Crystal; Space group; Method; Result
tetragonal Fr₂ZnF₄; I4/mmm, no. 139; SCAN+rVV10; "volume of the unit cell 269.1 Å³; number of formula units Z 2"
monoclinic CuScW₂O₈; C2/c, no. 15; PET-OMAD-S (machine-learned potential); "unit cell volume (Z = 4) 540.0 Å³; volume per atom 11.25 Å³"
rhombohedral BaPb₂I₆; R-3m, no. 166; rVV10; unit cell volume (hexagonal axes, 27 atoms) 1220 Å³
tetragonal AgAlSiS₄; I-4, no. 82; r²SCAN; "unit cell volume (14 atoms) 309.8 Å³; volume per atom 22.13 Å³"
CrCo2Ge; Fm-3m; MS2; "conventional cell volume (16 atoms) 183.9 Å³; volume per atom 11.50 Å³"
triclinic C₇H₅O₂Cl; P-1, no. 2; r²SCAN+rVV10; "cell volume 311.7 Å³; number of formula units Z 2"
rhombohedral Ga₆AlBi₇; R3m, no. 160; LDA; "conventional cell volume (hexagonal axes) 1286 Å³; number of atoms in the cell 42"
SnGeSi; P3m1; r²SCAN; "unit-cell volume 154.4 Å³; number of atoms in the cell 6"
monoclinic CaCuSn₂; P2₁/m, no. 11; r²SCAN; "conventional cell volume (Z = 2) 191.4 Å³; volume per atom 23.92 Å³"
ZrCuSiAs; P4/nmm; r²SCAN+rVV10; cell volume V (Z = 2) 128.2 Å³
orthorhombic MnCoP; Pnma, no. 62; r²SCAN; unit cell volume (12 atoms) 135.6 Å³
trigonal Mg₄Cd₂STe₅; P3m1, no. 156; PET-MAD-S 1.6 (machine-learned potential); "conventional cell volume 306.3 Å³; number of formula units Z 1"
trigonal CaZn₂O₃; P3m1, no. 156; SevenNet-0 (machine-learned potential); volume of the conventional unit cell (Z = 2) 170.3 Å³
defect chalcopyrite CdGa2Te4; I-4; HSEsol; "cell volume V 440.3 Å³; number of formula units Z 2"
tetragonal MnIn₂; P4/mmm, no. 123; PET-OMat-S (machine-learned potential); unit-cell volume (Z = 1) 60.49 Å³
tetragonal BaCu₂AsP; I4mm, no. 107; LDA; cell volume (Z = 2) 186.4 Å³
tetragonal CaC₂; I4/mmm, no. 139; PBEsol+D3(BJ); unit-cell volume (6 atoms) 89.50 Å³
triclinic Mg₇FeSi₄O₁₆; P-1, no. 2; r²SCAN+U; "conventional cell volume (Z = 1) 291.5 Å³; volume per atom 10.41 Å³"
cubic RuWMo₂; Fm-3m, no. 225; PBEsol; "cell volume 240.4 Å³; number of formula units Z 4; volume per atom 15.02 Å³"
rhombohedral ordered Cd₀.₂₅Zn₀.₇₅S₀.₅Se₀.₅; R3m, no. 160; HSE06; cell volume V (hexagonal axes, 24 atoms) 548.6 Å³
monoclinic ordered Mg₀.₂₅Cd₀.₇₅Te₀.₇₅S₀.₂₅; Cm, no. 8; PBEsol; "volume of the unit cell (16 atoms) 498.9 Å³; volume per atom 31.18 Å³"
tetragonal PtCu₃Al₄; P4/mmm, no. 123; PBEsol; cell volume V (8 atoms) 107.0 Å³
hexagonal BaPdAs; P-6m2, no. 187; SOGGA; "volume of the unit cell 74.88 Å³; number of atoms in the cell 3"
tetragonal Li₃Mn₃Sn₂; P4mm, no. 99; r²SCAN; "unit cell volume 136.5 Å³; number of atoms in the cell 8"